{"formula": "Tl2ReTcS4", "sg": "P1", "case": "temperature: 300", "xc": "self-consistent phonons (a learned potential corrected by r2SCAN+rVV10, on DFT's structure as the potential relaxed it when warm)", "lowest static mode wavenumber in the superlattice at 300 K from SCPH using an r2SCAN-corrected machine-learned force field [cm⁻¹]": -3, "SCPH static frequency of the lowest cell-doubling phonon at 300 K with an r2SCAN-corrected MLIP [cm⁻¹]": -3, "static ω(Γ) of the lowest optical branch at T = 300 K (SCPH, ML potential corrected to r2SCAN) [cm⁻¹]": 19, "static frequency of the softest zone-centre optic mode, when that mode is polar, from SCPH at 300 K using an r²SCAN-corrected interatomic potential [cm⁻¹]": 19, "degree of anharmonicity at 300 K (SCPH, machine-learned potential corrected to r2SCAN+rVV10)": 0.19, "equilibrium volume at 300 K (SCPH, r2SCAN-corrected MLIP) [Å^3/atom]": 23.17}